formula & functional & G0W0/r2SCAN relative band narrowing at EF [%] & occupied band width W_occ (G0W0 starting from r²SCAN) [eV] & G0W0 quasiparticle weight at the Fermi level (r2SCAN starting point) \\
\hline
cubic BaNbO3 & G0W0@r2SCAN & 9 & 1.01 & 0.64 \\